Simulation summary

r²SCAN run on Ru3Ba5O12 (Pnma, #62) finished: energy above hull = 0.0 meV/atom, cohesive energy = 5.38 eV/atom, density = 6.18 g/cm³
r2SCAN+rVV10 run on ScNaFr2Br6 (Fm-3m, #225) finished: energy above hull = 0.0 meV/atom, density = 4.90 g/cm³, formation energy with spin-orbit coupling = -2.012 eV/atom
r2SCAN+rVV10 run on Ac2GeBr2 (P-3m1, #164) finished: energy above hull = 0.0 meV/atom, cohesive energy = 4.65 eV/atom, density = 6.31 g/cm³, formation energy with spin-orbit coupling = -1.705 eV/atom
r²SCAN run on TaRuMgO6 (P42nm, #102) finished: energy above hull = 35 meV/atom, cohesive energy = 5.97 eV/atom, density = 6.72 g/cm³, formation energy with spin-orbit coupling = -2.299 eV/atom
r²SCAN run on CsTl (Fddd) finished: energy above hull = 0.0 meV/atom, cohesive energy = 1.59 eV/atom, density = 5.75 g/cm³, formation energy with spin-orbit coupling = -0.245 eV/atom
r²SCAN run on Li6NBr3 (Ibca, #73) finished: energy above hull = 8 meV/atom, cohesive energy = 3.06 eV/atom, density = 2.65 g/cm³
r2SCAN+U+rVV10 run on KSrCuBr5 (C2/c) finished: energy above hull = 103 meV/atom, density = 3.52 g/cm³
r2SCAN+rVV10 run on Bi4CdSe7 (P-3m1) finished: energy above hull = 3 meV/atom, cohesive energy = 3.02 eV/atom, density = 7.43 g/cm³, formation energy with spin-orbit coupling = -0.396 eV/atom
r²SCAN run on Al4CdAs4S (R3m, #160) finished: energy above hull = 0.0 meV/atom, cohesive energy = 3.66 eV/atom, density = 3.94 g/cm³
r2SCAN+rVV10 run on PtRb2TeSe (Imm2, #44) finished: energy above hull = 16 meV/atom, cohesive energy = 3.58 eV/atom, density = 6.03 g/cm³, formation energy with spin-orbit coupling = -0.964 eV/atom
r²SCAN run on ZnSrF4 (I4/mcm, #140) finished: energy above hull = 59 meV/atom, cohesive energy = 4.49 eV/atom, density = 4.46 g/cm³
r2SCAN+rVV10 run on KFe4HC13O13 (Cc, #9) finished: energy above hull = 396 meV/atom, cohesive energy = 5.73 eV/atom, density = 2.36 g/cm³
r²SCAN run on Na2(H2SeO3)(SeO4)·H2O (Cmc21, #36) finished: energy above hull = 0.0 meV/atom, cohesive energy = 3.64 eV/atom, density = 3.06 g/cm³
r²SCAN run on OsBiBa2O6 (R-3, #148) finished: energy above hull = 0.0 meV/atom, cohesive energy = 5.20 eV/atom, density = 8.31 g/cm³, formation energy with spin-orbit coupling = -2.002 eV/atom
r2SCAN+rVV10 run on Np3YTl4S8 (R-3m, #166) finished: energy above hull = 5 meV/atom, cohesive energy = 4.87 eV/atom, density = 7.26 g/cm³, formation energy with spin-orbit coupling = -1.473 eV/atom
r2SCAN+U run on CrTiP2O8 (P1, #1) finished: energy above hull = 33 meV/atom, density = 3.27 g/cm³
r2SCAN+rVV10 run on C30H48O (P1, #1) finished: energy above hull = 82 meV/atom, cohesive energy = 4.53 eV/atom, density = 1.21 g/cm³
r²SCAN run on Ra3SeO6 (R-3, #148) finished: energy above hull = 11 meV/atom, cohesive energy = 4.50 eV/atom, density = 8.38 g/cm³, formation energy with spin-orbit coupling = -2.104 eV/atom
r²SCAN run on MgThN2 (Pnma) finished: energy above hull = 0.0 meV/atom, cohesive energy = 5.77 eV/atom, density = 8.50 g/cm³, formation energy with spin-orbit coupling = -1.461 eV/atom
r²SCAN run on RbBeVO4 (Pna21) finished: energy above hull = 8 meV/atom, cohesive energy = 5.61 eV/atom, density = 3.35 g/cm³
r2SCAN+rVV10 run on Rb3PuSb2Te6 (C2/m) finished: energy above hull = 3 meV/atom, cohesive energy = 3.12 eV/atom, density = 5.56 g/cm³, formation energy with spin-orbit coupling = -0.870 eV/atom
r2SCAN+rVV10 run on HgTbCsSe3 (Cmcm, #63) (remark: 4f levels left out) finished: energy above hull = 0.0 meV/atom, density = 6.53 g/cm³, formation energy with spin-orbit coupling = -1.467 eV/atom
r2SCAN+rVV10 run on ThCs2Br4Cl2 (C2/m, #12) finished: energy above hull = 14 meV/atom, cohesive energy = 4.06 eV/atom, density = 4.47 g/cm³, formation energy with spin-orbit coupling = -2.233 eV/atom
r²SCAN run on Zn2Hg2OF6 (Fd-3m, #227) finished: energy above hull = 0.0 meV/atom, cohesive energy = 3.06 eV/atom, density = 7.76 g/cm³, formation energy with spin-orbit coupling = -1.959 eV/atom